Calculated properties

ordered Ba$_{0.2}$Sr$_{0.8}$Te (space group I4/mmm) by r2SCAN+rVV10 → frequency-pressure slope of the highest phonon mode 4.3 cm-1/GPa, Grueneisen coefficient of the highest-lying vibrational mode 1.10, γ$_{min}$ for phonon modes with ω ≥ 50 cm-1 0.2, bulk modulus 36 GPa
CuSeO4·H2O (space group P-1) by r2SCAN → frequency-pressure slope of the highest phonon mode -4.2 cm-1/GPa, Grueneisen coefficient of the highest-lying vibrational mode -0.04, γ$_{min}$ for phonon modes with ω ≥ 50 cm-1 -0.19, bulk modulus 35 GPa
HfFe6Ge6-type Sn$_{6}$V$_{6}$Lu by r2SCAN → frequency-pressure slope of the highest phonon mode 3.5 cm-1/GPa, Grueneisen coefficient of the highest-lying vibrational mode 1.40, γ$_{min}$ for phonon modes with ω ≥ 50 cm-1 0.6, bulk modulus 129 GPa
Hf$_{7}$Sr$_{2}$O$_{16}$ (space group R$\bar{3}$) by r2SCAN → frequency-pressure slope of the highest phonon mode 4.9 cm-1/GPa, Grueneisen coefficient of the highest-lying vibrational mode 1.23, γ$_{min}$ for phonon modes with ω ≥ 50 cm-1 0.9, bulk modulus 198 GPa
NbMnF$_{6}$ (space group P$\bar{1}$) by r2SCAN+U → frequency-pressure slope of the highest phonon mode -10.3 cm-1/GPa, Grueneisen coefficient of the highest-lying vibrational mode -0.15, γ$_{min}$ for phonon modes with ω ≥ 50 cm-1 -1.2, bulk modulus 8.9 GPa
Cu$_{2}$As$_{2}$O$_{7}$ (space group C2/c) by r2SCAN → frequency-pressure slope of the highest phonon mode 2.9 cm-1/GPa, Grueneisen coefficient of the highest-lying vibrational mode 0.19, bulk modulus 60 GPa
Nb4O5 (space group P42/nmc) by r2SCAN → frequency-pressure slope of the highest phonon mode 4.2 cm-1/GPa, Grueneisen coefficient of the highest-lying vibrational mode 1.48, γ$_{min}$ for phonon modes with ω ≥ 50 cm-1 -0.5, bulk modulus 247 GPa
ordered AgAlTe$_{1.5}$S$_{0.5}$ (space group C2) by r2SCAN+rVV10 → frequency-pressure slope of the highest phonon mode 10.8 cm-1/GPa, Grueneisen coefficient of the highest-lying vibrational mode 1.35, γ$_{min}$ for phonon modes with ω ≥ 50 cm-1 -0.1, bulk modulus 51 GPa
CuSrSF (space group P4/nmm) by r2SCAN → frequency-pressure slope of the highest phonon mode 5.7 cm-1/GPa, Grueneisen coefficient of the highest-lying vibrational mode 1.29, γ$_{min}$ for phonon modes with ω ≥ 50 cm-1 1.15, bulk modulus 74 GPa
Al$_{4}$Zr$_{2}$C$_{5}$ (space group R$\bar{3}$m) by r2SCAN → frequency-pressure slope of the highest phonon mode 5.4 cm-1/GPa, Grueneisen coefficient of the highest-lying vibrational mode 1.29, γ$_{min}$ for phonon modes with ω ≥ 50 cm-1 0.73, bulk modulus 193 GPa
M-TaYO$_{4}$ by r2SCAN → frequency-pressure slope of the highest phonon mode 2.9 cm-1/GPa, Grueneisen coefficient of the highest-lying vibrational mode 0.56, γ$_{min}$ for phonon modes with ω ≥ 50 cm-1 -0.45, bulk modulus 161 GPa
Zr$_{4}$MgN$_{5}$ (space group I4/m) by r2SCAN → frequency-pressure slope of the highest phonon mode 3.6 cm-1/GPa, Grueneisen coefficient of the highest-lying vibrational mode 1.61, γ$_{min}$ for phonon modes with ω ≥ 50 cm-1 1.06, bulk modulus 242 GPa
SnCdAg$_{2}$Se$_{2}$S$_{2}$ (space group Fmm2) by r2SCAN+rVV10 → frequency-pressure slope of the highest phonon mode 7.1 cm-1/GPa, Grueneisen coefficient of the highest-lying vibrational mode 1.24, γ$_{min}$ for phonon modes with ω ≥ 50 cm-1 -1.0, bulk modulus 57 GPa
SnFe$_{3}$Ge (space group R$\bar{3}$m) by r2SCAN → frequency-pressure slope of the highest phonon mode 5.1 cm-1/GPa, Grueneisen coefficient of the highest-lying vibrational mode 1.79, bulk modulus 99 GPa
FeGeO3 clinopyroxene (space group C2/c) by r2SCAN+U → frequency-pressure slope of the highest phonon mode 4.7 cm-1/GPa, Grueneisen coefficient of the highest-lying vibrational mode 0.68, γ$_{min}$ for phonon modes with ω ≥ 50 cm-1 -0.54, bulk modulus 119 GPa [observed: FeGeO3 (phase not stated): bulk modulus 90 GPa]
Ta6Zn7 (space group R-3m) by r2SCAN → frequency-pressure slope of the highest phonon mode 2.9 cm-1/GPa, Grueneisen coefficient of the highest-lying vibrational mode 1.69, γ$_{min}$ for phonon modes with ω ≥ 50 cm-1 1.4, bulk modulus 179 GPa
CuAsTe (space group Pnma) by r2SCAN → frequency-pressure slope of the highest phonon mode 6.0 cm-1/GPa, Grueneisen coefficient of the highest-lying vibrational mode 1.46, γ$_{min}$ for phonon modes with ω ≥ 50 cm-1 -1.1, bulk modulus 60 GPa
TiSr$_{2}$O$_{4}$ (space group P2$_{1}$/c) by r2SCAN → frequency-pressure slope of the highest phonon mode 4.8 cm-1/GPa, Grueneisen coefficient of the highest-lying vibrational mode 0.51, γ$_{min}$ for phonon modes with ω ≥ 50 cm-1 0.27, bulk modulus 85 GPa
C$_{3}$H$_{5}$LiO$_{2}$ (space group P2$_{1}$/c) by r2SCAN+rVV10 → frequency-pressure slope of the highest phonon mode 11.3 cm-1/GPa, Grueneisen coefficient of the highest-lying vibrational mode 0.05, γ$_{min}$ for phonon modes with ω ≥ 50 cm-1 -0.03, bulk modulus 14 GPa
TaCo2B4 (space group Immm) by r2SCAN → frequency-pressure slope of the highest phonon mode 3.8 cm-1/GPa, Grueneisen coefficient of the highest-lying vibrational mode 1.42, γ$_{min}$ for phonon modes with ω ≥ 50 cm-1 1.38, bulk modulus 312 GPa
TbNiGa2 (space group Cmcm) by r2SCAN → frequency-pressure slope of the highest phonon mode 2.9 cm-1/GPa, Grueneisen coefficient of the highest-lying vibrational mode 1.21, γ$_{min}$ for phonon modes with ω ≥ 50 cm-1 0.4, bulk modulus 97 GPa
CaO2 (space group Pna21) by r2SCAN → frequency-pressure slope of the highest phonon mode 4.6 cm-1/GPa, Grueneisen coefficient of the highest-lying vibrational mode 0.53, γ$_{min}$ for phonon modes with ω ≥ 50 cm-1 0.0, bulk modulus 101 GPa
Al$_{4}$Pt$_{13}$Y$_{6}$ (space group Im$\bar{3}$m) by r2SCAN → frequency-pressure slope of the highest phonon mode 4.0 cm-1/GPa, Grueneisen coefficient of the highest-lying vibrational mode 1.76, γ$_{min}$ for phonon modes with ω ≥ 50 cm-1 0.8, bulk modulus 157 GPa
Heusler AlHfPd$_{2}$ by r2SCAN → frequency-pressure slope of the highest phonon mode 3.1 cm-1/GPa, Grueneisen coefficient of the highest-lying vibrational mode 2.26, γ$_{min}$ for phonon modes with ω ≥ 50 cm-1 2.26, bulk modulus 170 GPa
SnNiY (space group Pnma) by r2SCAN → frequency-pressure slope of the highest phonon mode 4.0 cm-1/GPa, Grueneisen coefficient of the highest-lying vibrational mode 1.79, γ$_{min}$ for phonon modes with ω ≥ 50 cm-1 0.7, bulk modulus 96 GPa
Sc$_{2}$CaO$_{4}$ (space group Cmcm) by r2SCAN → frequency-pressure slope of the highest phonon mode 5.5 cm-1/GPa, Grueneisen coefficient of the highest-lying vibrational mode 1.30, γ$_{min}$ for phonon modes with ω ≥ 50 cm-1 0.82, bulk modulus 161 GPa
ordered CoGa$_{0.5}$Al$_{0.5}$ (space group Fm$\bar{3}$m) by r2SCAN → frequency-pressure slope of the highest phonon mode 3.2 cm-1/GPa, Grueneisen coefficient of the highest-lying vibrational mode 1.63, γ$_{min}$ for phonon modes with ω ≥ 50 cm-1 1.63, bulk modulus 175 GPa
layered perovskite Ti$_{2}$Ca$_{3}$O$_{7}$ by r2SCAN → frequency-pressure slope of the highest phonon mode 6.7 cm-1/GPa, Grueneisen coefficient of the highest-lying vibrational mode 1.28, bulk modulus 155 GPa
InLa$_{2}$Ge$_{2}$ (space group P4/mbm) by r2SCAN → frequency-pressure slope of the highest phonon mode 3.4 cm-1/GPa, Grueneisen coefficient of the highest-lying vibrational mode 0.95, γ$_{min}$ for phonon modes with ω ≥ 50 cm-1 0.5, bulk modulus 61 GPa
Ga$_{2}$GeO$_{5}$ (space group Pnnm) by r2SCAN → frequency-pressure slope of the highest phonon mode 5.6 cm-1/GPa, Grueneisen coefficient of the highest-lying vibrational mode 0.78, γ$_{min}$ for phonon modes with ω ≥ 50 cm-1 -4.7, bulk modulus 133 GPa